Calculated properties

With PBEsol, we obtain for Bi2TeO6 [Cmce] a volume of the conventional unit cell (36 atoms) of 482.6 Å³ and a volume per atom of 13.41 Å³.
With MACE-MPA-0 (machine-learned potential), we obtain for InBAs₂ [No. 160] a volume of the conventional unit cell (hexagonal axes) of 513.2 Å³ and a number of atoms in the cell of 24.